DFT results

HfMoN₂ in P3̄m1, No. 164 by MACE-MPA-0 (machine-learned potential) → unit-cell volume (Z = 1) 45.07 Å³
ZrSnSe₄ in P3̄m1, No. 164 by optB86b-vdW → volume of the conventional unit cell 154.6 Å³, number of atoms in the cell 6
Fe2Pt3Ni2 in Cm by MACE-MPA-0 (machine-learned potential) → unit cell volume 189.6 Å³, number of formula units Z 2, volume per atom 13.54 Å³
CaAgGe2 in Pnma by DFT-PBEsol → cell volume V (16 atoms) 330.8 Å³
RbCu₃S₂ in C2/m, No. 12 by r2SCAN+rVV10 → cell volume V 436.6 Å³, number of atoms in the cell 24
Li₂CuO₂ in Immm, No. 71 by DFT (LDA) → unit-cell volume 92.88 Å³, number of atoms in the cell 10
MgHg₃SSe₂Te in Cm, No. 8 by DFT-PBEsol → cell volume V 456.8 Å³, number of formula units Z 2
MgIrRuCoC in Pmmm by DFT (r2SCAN) → unit cell volume 61.34 Å³, number of formula units Z 1
YbTe in Fm-3m by DFT (r2SCAN) → conventional cell volume (8 atoms) 247.0 Å³
Mg₇ZnS₈ in P3m1, No. 156 by DFT-PBE → volume of the conventional unit cell (16 atoms) 362.9 Å³, volume per atom 22.68 Å³
Mn₂Ag₅Ga in Pbam, No. 55 by hybrid DFT (HSE06) (remark: not the ground state) → volume of the unit cell (Z = 2) 279.7 Å³, volume per atom 17.48 Å³
Ag₂CdTiSe₂Te₂ in Fmm2, No. 42 by PET-OMAD-S (machine-learned potential) → cell volume 908.3 Å³, number of atoms in the cell 32
LuAgSe₂ in P4̄2₁m, No. 113 by DFT-PBEsol → conventional cell volume (8 atoms) 180.2 Å³, volume per atom 22.53 Å³
In₂TeSe in Cm, No. 8 by r2SCAN+D3(BJ) → cell volume V 787.4 Å³, number of atoms in the cell 24
La₄CoRh in C2/m, No. 12 by DFT (r2SCAN) → cell volume V (12 atoms) 371.6 Å³
MnV₄N₅ in C2, No. 5 by DFT (r2SCAN) → unit cell volume (Z = 2) 170.2 Å³, volume per atom 8.510 Å³
Fe₅Ni₆Al in Immm, No. 71 by EAM (force field) → unit cell volume 279.8 Å³, number of formula units Z 2
Sr₂MgBi₂ in Cmc2₁, No. 36 by hybrid DFT (HSE06) → cell volume V (Z = 4) 717.7 Å³
LaFeI₅Br in P1, No. 1 by r2SCAN+rVV10 → cell volume 314.6 Å³, number of formula units Z 1
ZrFe₂Si₂ in Pbcm, No. 57 by DFT (r2SCAN) → volume of the conventional unit cell 269.4 Å³, number of formula units Z 4
Fe₆In₂SnPb₃ in Imm2, No. 44 by hybrid DFT (HSE06) (remark: not the ground state) → cell volume V (Z = 2) 493.0 Å³
Ti5SnN6 in C2/m by DFT-PBEsol → volume of the unit cell 236.9 Å³, number of formula units Z 2
alpha-Fe2O3 in R-3c by revPBE → volume of the conventional unit cell (hexagonal axes) 309.3 Å³, number of atoms in the cell 30
Pd in Fm3̄m, No. 225 by DFT-PBEsol → unit-cell volume 58.39 Å³, number of atoms in the cell 4
MnS in P6₃/mmc, No. 194 by DFT-PBEsol (remark: not the ground state) → cell volume V 49.57 Å³, number of formula units Z 2
B2 PdCu by rMS-RPBEl → unit cell volume 26.40 Å³, number of formula units Z 1
SnC₂Si₅ in Amm2, No. 38 by DFT-PBE → unit cell volume 257.3 Å³, number of atoms in the cell 16
ZnPo in Fm-3m by DFT-PBEsol → cell volume 199.2 Å³, number of atoms in the cell 8, volume per atom 24.90 Å³
CSiO₄ in F4̄3m, No. 216 by PBE+rVV10L → volume of the unit cell (Z = 4) 323.9 Å³
Zr₆PtAg in Pm3̄, No. 200 by hybrid DFT (HSE06) → volume of the conventional unit cell 165.1 Å³, number of atoms in the cell 8, volume per atom 20.64 Å³
C6H12Te2 in P-1 by rVV10 → volume of the conventional unit cell 449.4 Å³, number of formula units Z 2, volume per atom 11.23 Å³
ZnIn2Se2S2 in Cmm2 by vdW-DF → unit-cell volume (14 atoms) 394.9 Å³